Simulation summary

We ran r2SCAN+U on monoclinic lithium nickel fluoride LiNiF$_{4}$ (space group C2/m) and found that its volume is 10 Å³/atom.
When tetragonal beryllium cadmium sulfide BeCd$_{4}$S$_{5}$ (space group I$\bar{4}$) (+2.25% (001) biaxial strain) is calculated with GGA-PBEsol, the volume is 22 Å³/atom.
We ran r2SCAN+rVV10 on tetragonal SrCuPS$_{4}$ (space group I$\bar{4}$) and found that its volume is 24 Å³/atom.
We ran r²SCAN on monoclinic Sc$_{2}$Si$_{9}$B$_{36}$C (space group Cm) and found that its volume is 10 Å³/atom.